DFT results

rhombohedral K$_{2}$YInCl$_{6}$ in R3 was studied in r2SCAN+rVV10, where its electron density of states mass equals 5.5 m_e, its effective density of conduction states at 300 K equals 3.2e+20 per cm³, its distance to the next conduction band equals 0.15 eV, its hole mass equals 2.0 m_e, its hole density of states mass equals 2.1 m_e and its effective density of valence states at 300 K equals 7.5e+19 per cm³.